Computed values

formula & space group & case & theory & remark & result \\
\hline
hexagonal La2O3 & P-3m1 & vacancy of La next to interstitial H & HSE06 hybrid DFT & - & binding energy E$_{b}$ (E$_{F}$ = E$_{v}$ + E$_{g}$/2, energy cost of separating the pair) 1.38 eV; binding energy E$_{b}$ (n-type limit, E$_{F}$ = E$_{c}$, energy cost of separating the pair) -0.17 eV \\
monoclinic hafnium(IV) oxide & - & zirconium dopant on a hafnium site complexed with a barium dopant on a hafnium site (Zr$_{Hf}$–Ba$_{Hf}$) & HSE06 hybrid DFT & - & binding energy E$_{b}$ (Ba$_{Hf}$′′ + Zr$_{Hf}^{×}$ ⇌ (Ba$_{Hf}$–Zr$_{Hf}$)′′, energy cost of separating the pair) 0.04 eV \\
α-Al2O3 & R-3c & interstitial O next to interstitial O & PBE0 & O_i–O_i(-4) may not be converged & binding energy E$_{b}$ (O$_{i}$′′ + O$_{i}$′′ ⇌ (O$_{i}$–O$_{i}$)′′′′, energy cost of separating the pair) 0.08 eV \\
beta-Si3N4 & P63/m & O on N's site next to P on Si's site & HSE06 hybrid DFT & the host may rearrange around O_N(0) & binding energy E$_{b}$ (neutral pair from neutral constituents, energy cost of separating the pair) 3.98 eV \\
elemental silicon-I & - & substitutional nitrogen complexed with substitutional gold (N$_{Si}$–Au$_{Si}$) & HSE06 hybrid DFT & - & binding energy E$_{b}$ (Au$_{Si}^{×}$ + N$_{Si}^{•}$ ⇌ (Au$_{Si}$–N$_{Si}$)$^{•}$, energy cost of separating the pair) 1.43 eV; binding energy E$_{b}$ (Au$_{Si}^{×}$ + N$_{Si}^{×}$ ⇌ (Au$_{Si}$–N$_{Si}$)$^{×}$, energy cost of separating the pair) 1.72 eV; binding energy E$_{b}$ (Au$_{Si}$′ + N$_{Si}^{×}$ ⇌ (Au$_{Si}$–N$_{Si}$)′, energy cost of separating the pair) 1.65 eV \\
monoclinic zirconium(IV) oxide & #14 & nitrogen dopant on an oxygen site complexed with a germanium dopant on a zirconium site (N$_{O}$–Ge$_{Zr}$) & HSE06 hybrid DFT & Ge_Zr–N_O(+5) has rearranged away from the named sites & binding energy E$_{b}$ (Ge$_{Zr}^{×}$ + N$_{O}^{•••••}$ ⇌ (Ge$_{Zr}$–N$_{O}$)$^{•••••}$, energy cost of separating the pair) 1.61 eV \\
cubic yttrium sesquioxide & #206 & interstitial oxygen complexed with a silicon dopant on an yttrium site (O$_{i}$–Si$_{Y}$) & HSE06 hybrid DFT & - & binding energy E$_{b}$ (E$_{F}$ = E$_{v}$ + E$_{g}$/2, energy cost of separating the pair) 1.02 eV \\
2H-moly disulfide & - & tantalum dopant on a molybdenum site complexed with a phosphorus dopant on a sulfur site (Ta$_{Mo}$–P$_{S}$) & HSE06 hybrid DFT & - & binding energy E$_{b}$ (P$_{S}$′ + Ta$_{Mo}$′ ⇌ (P$_{S}$–Ta$_{Mo}$)′′, energy cost of separating the pair) -0.77 eV \\
monoclinic InGaZnO$_{4}$ (indium gallium zinc oxide) & #10 & aluminum dopant on a zinc site complexed with an aluminum dopant on a gallium site (Al$_{Zn}$–Al$_{Ga}$), atomically ordered alloy & PBE0 & - & binding energy E$_{b}$ (Al$_{Ga}^{×}$ + Al$_{Zn}^{•}$ ⇌ (Al$_{Ga}$–Al$_{Zn}$)$^{•}$, energy cost of separating the pair) 0.00 eV \\
α-quartz silicon(IV) oxide & #154 & magnesium dopant on a silicon site complexed with a magnesium dopant on a silicon site (Mg$_{Si}$–Mg$_{Si}$) & HSE06 hybrid DFT & Mg_Si–Mg_Si can rearrange into a lower defect & binding energy E$_{b}$ (E$_{F}$ = E$_{v}$ + E$_{g}$/2, energy cost of separating the pair) -0.25 eV \\